{"compound": "LiInO₂", "space_group": "No. 141", "method": "GGA-PBE", "volume of the unit cell (16 atoms) [Å³]": 180.9}
{"compound": "La₂LuNiAl₃Ge₂", "space_group": "No. 38", "method": "GGA-PBEsol", "volume of the unit cell (Z = 2) [Å³]": 365.1}
{"compound": "Al₅SbSi₂Te₄", "space_group": "No. 12", "method": "r²SCAN+D4", "volume of the unit cell (Z = 4) [Å³]": 1404, "volume per atom [Å³]": 29.24}
{"compound": "SrCaZr₂O₆", "space_group": "No. 123", "method": "r2SCAN meta-GGA", "volume of the unit cell (10 atoms) [Å³]": 141.1}
{"compound": "Na₂PdCuH₆", "space_group": "No. 225", "method": "r2SCAN meta-GGA", "volume of the unit cell (40 atoms) [Å³]": 352.4}
{"compound": "Li₂ZnSeS", "space_group": "No. 156", "method": "r2SCAN meta-GGA", "volume of the unit cell [Å³]": 89.15, "number of atoms in the cell": 5, "volume per atom [Å³]": 17.83}
{"compound": "Sr₂FeGeO₆", "space_group": "No. 225", "method": "r²SCAN+U", "volume of the unit cell (40 atoms) [Å³]": 453.6, "volume per atom [Å³]": 11.34}
{"compound": "FeB2", "space_group": "Pmmn", "method": "HSE06 hybrid DFT", "volume of the unit cell [Å³]": 44.40, "number of formula units Z": 2}
{"compound": "MnFeS3", "space_group": "P21/m", "method": "MACE-MPA-0 (machine-learned potential)", "volume of the unit cell (10 atoms) [Å³]": 155.6}
{"compound": "BaGeV2O8", "space_group": "P-3", "method": "r2SCAN meta-GGA", "volume of the unit cell [Å³]": 171.0, "number of atoms in the cell": 12}
{"compound": "LaSb₂O₄I", "space_group": "No. 123", "method": "MACE-MPA-0 (machine-learned potential)", "volume of the unit cell (8 atoms) [Å³]": 150.3}
{"compound": "Ga₂AlP₃", "space_group": "No. 36", "method": "GFN1-xTB (tight binding)", "volume of the unit cell (Z = 4) [Å³]": 530.6}
{"compound": "Ta4Co", "space_group": "I4/m", "method": "GGA-PBEsol", "remark": "doubtful: it relaxed to a cell whose proportions differ from the given one's by over 8%", "volume of the unit cell [Å³]": 161.8, "number of formula units Z": 2}
{"compound": "BGa₂Sb₃As₆", "space_group": "No. 156", "method": "rev-vdW-DF2", "volume of the unit cell [Å³]": 314.0, "number of atoms in the cell": 12}
{"compound": "Cr₂Ga", "space_group": "No. 139", "method": "PET-OMat-S (machine-learned potential)", "volume of the unit cell (6 atoms) [Å³]": 75.64}
{"compound": "TiWSi4", "space_group": "P4/nmm", "method": "MACE-MPA-0 (machine-learned potential)", "volume of the unit cell (Z = 2) [Å³]": 163.6, "volume per atom [Å³]": 13.63}
{"compound": "Zn(OH)₂", "space_group": "No. 166", "method": "r²SCAN+rVV10", "volume of the unit cell (hexagonal axes, 15 atoms) [Å³]": 123.3}
{"compound": "Li₂NbPO₆", "space_group": "No. 146", "method": "GGA-PBE", "volume of the unit cell (hexagonal axes) [Å³]": 296.3, "number of formula units Z": 3, "volume per atom [Å³]": 9.877}
{"compound": "MgPt₃Se₈", "space_group": "No. 166", "method": "HSE06+D3(BJ)", "volume of the unit cell (hexagonal axes) [Å³]": 740.7, "number of atoms in the cell": 36}
{"compound": "CrB-type LaGa", "space_group": "No. 63", "method": "r²SCAN+rVV10", "volume of the unit cell (8 atoms) [Å³]": 220.5}
{"compound": "S", "space_group": "No. 5", "method": "DFT-LDA", "remark": "doubtful: it relaxed to a cell whose proportions differ from the given one's by over 8%", "volume of the unit cell [Å³]": 124.4, "number of atoms in the cell": 6, "volume per atom [Å³]": 20.74}
{"compound": "Nb6CN2", "space_group": "P312", "method": "PET-MAD-S 1.6 (machine-learned potential)", "volume of the unit cell [Å³]": 123.4, "number of formula units Z": 1}
{"compound": "Ba₂CaMgCd₂P₂As₂", "space_group": "No. 8", "method": "GGA-PBEsol", "volume of the unit cell [Å³]": 508.8, "number of formula units Z": 2}
{"compound": "RuPdZnPb", "space_group": "No. 99", "method": "GGA-PBE", "volume of the unit cell [Å³]": 68.50, "number of atoms in the cell": 4}
{"compound": "CuTeBr", "space_group": "No. 70", "method": "SevenNet-0+D3(BJ) (machine-learned potential)", "volume of the unit cell (96 atoms) [Å³]": 2412}
{"compound": "columbite MnNb₂O₆", "method": "HSEsol", "volume of the unit cell [Å³]": 412.2, "number of formula units Z": 4}
{"compound": "Cu₂InSb", "space_group": "No. 51", "method": "GGA-PBE", "volume of the unit cell (8 atoms) [Å³]": 155.6}
{"compound": "La₂AlGa", "space_group": "No. 5", "method": "HSE03", "volume of the unit cell [Å³]": 231.9, "number of formula units Z": 2, "volume per atom [Å³]": 28.99}
{"compound": "Ga6AlN7", "space_group": "C2/m", "method": "GFN1-xTB (tight binding)", "remark": "doubtful: it relaxed to a cell whose proportions differ from the given one's by over 8%", "volume of the unit cell [Å³]": 319.3, "number of atoms in the cell": 28}
{"compound": "rock salt GeC", "method": "PET-OMat-S (machine-learned potential)", "volume of the unit cell (8 atoms) [Å³]": 84.07}
{"compound": "Lu₈O₈STe₃", "space_group": "No. 123", "method": "GGA-PBEsol", "volume of the unit cell [Å³]": 337.0, "number of formula units Z": 1}
{"compound": "BaEuCd₂", "space_group": "No. 225", "method": "GGA-PBE", "volume of the unit cell [Å³]": 554.4, "number of formula units Z": 4}